First-principles data

- Bi<sub>2</sub>SnTe<sub>4</sub> [R-3m], (0001) surface: r2SCAN+rVV10 surface semilocal EA 4.38 eV, depth of the valence band maximum below the vacuum level in semilocal DFT 4.92 eV
- ordered Sr<sub>0.5</sub>Ca<sub>0.5</sub>O<sub>2</sub> [P2/c], (100) surface: r2SCAN (remark: from the mean of two faces 0.4 eV apart) surface semilocal EA 1.44 eV, depth of the valence band maximum below the vacuum level in semilocal DFT 5.13 eV